Simulation summary

Formula	Symmetry	System	Method	Strain perpendicular to the (0001) plane [%]
rhombohedral Fe3CoSi4	R3, rhombohedral	+2.4% isotropic strain within the (0001) plane	PBEsol	-1.371
magnesite (magnesium carbonate)	-	+0.75% isotropic strain within the (0001) plane	PBEsol	-0.598
In3Al2N2P3	R3m	-1% biaxial strain in the (0001) plane	r2SCAN	0.553